Simulation summary

Calculations on V5Sr3O12 (Ia-3d) (gap: own, wavelength: 700, thickness: 500) with r2SCAN+U with independent particles and r2SCAN+U's gap yield a difference in optical absorption threshold between polarizations of 0.09 eV, a linear absorption coefficient at a wavelength of 700 nm of 10.56 per μm, a theoretical maximum solar cell efficiency for a film 500 nm thick of 10.4 % and a high-frequency dielectric constant ε∞ in the independent-particle approximation of 9.63.